Computed values

[hybrid DFT (HSE06)] C17H9F4N (space group P-1): calculated minimum direct band gap = 3.69 eV, calculated band gap with SOC = 3.66 eV
[DFT (r2SCAN)] SrSi2O5 (space group Cmce): linear pressure coefficient of Eg = 39.9 meV/GPa, calculated hydrostatic deformation potential of the gap (dE_g/dlnV) = -5.10 eV, calculated hydrostatic deformation potential of the lowest direct gap (dE/d ln V) = -5.10 eV, bulk modulus B = 128 GPa
[OFR2] MoV (space group Pm-3m), 1/1 superlattice: ΔHf = -0.13 eV atom⁻¹
[SCAN+rVV10] ordered Mo0.5W0.5Ge2 (space group Cmmm): average DOS within approximately ±0.2 eV of the Fermi level = 0.160 states/eV per atom
[HSE06+D3] AsSe2 (space group C2), isolated sheet, thickness 1 layer: surface EA = 3.19 eV
[DFT (r2SCAN)] CoFe3 (space group I4/mmm): reflectivity at 450 nm = 51 %, reflectivity at 550 nm = 55 %, reflectivity at 633 nm = 57 %, reflectivity at 650 nm = 57 %
[r²SCAN+rVV10] Bi3Sr2Ba3 (space group P63/mcm): elastic constant C11 = 66.5 GPa, elastic constant C12 = 21.2 GPa, elastic constant C13 = 10.7 GPa, elastic constant C33 = 44.1 GPa, elastic constant C44 = 15.0 GPa
[HSE06+SOC] AuLaSb2 (space group P4/nmm), mobile electrons: thermopower at room temperature for a doping level of 1e+21 cm⁻³ = -2 uV/K